crystal & system & theory & largest lasting magnetic moment of any d shell in the paramagnetic regime [μB] & largest instantaneous d-electron local moment [μB] & quasiparticle mass enhancement 1/Z \\
\hline
beta-Mo2N & [110]–[001] shear strain: +3.6% & PBEsol+DMFT & 0.136 & 1.735 & 1.148 \\